DFT results

DFT (r2SCAN) predicts that ScW$_{2}$Al$_{4}$ (I4/mmm) has an average interband ε₂ between 800 and 2500 nm of 31.
DFT (r2SCAN) predicts that Sc$_{3}$Co (Immm) has an average interband ε₂ between 800 and 2500 nm of 21.
DFT (r2SCAN) gives TiNiGa (P6$_{3}$/mmc) an average interband ε₂ between 800 and 2500 nm of 30.
DFT (r2SCAN) predicts that Zr6BP2 (P-62m) has an average interband ε₂ between 800 and 2500 nm of 32.
DFT (r2SCAN) gives Mg$_{2}$Pd$_{2}$Au (C2/m) an average interband ε₂ between 800 and 2500 nm of 26.
r2SCAN+rVV10 gives Y$_{4}$C$_{2}$Te (R-3m) an average interband ε₂ between 800 and 2500 nm of 6.4.
DFT (r2SCAN) gives Pd$_{8}$Cu$_{2}$Ga (C2/m) an average interband ε₂ between 800 and 2500 nm of 52.
DFT (r2SCAN) predicts that Pd$_{4}$Pt$_{5}$Zn (P4/mmm) has an average interband ε₂ between 800 and 2500 nm of 52.